Simulation summary

With r2SCAN meta-GGA, we obtain for La4CoAu2 (No. 12) an elastic constant (C46) of -2.4 GPa.
Calculations on CaIrIn4 (Pmma) with r2SCAN meta-GGA yield an elastic constant (C11) of 123 GPa, an elastic constant (C12) of 49.8 GPa, an elastic constant (C13) of 46.2 GPa, an elastic constant (C22) of 113 GPa, an elastic constant (C23) of 55.7 GPa and an elastic constant (C33) of 114 GPa.